{"formula": "BaGeP2Se8", "sg": "C2/m", "xc": "GGA-PBEsol", "unit cell volume [Å³]": 594.2, "number of formula units Z": 2}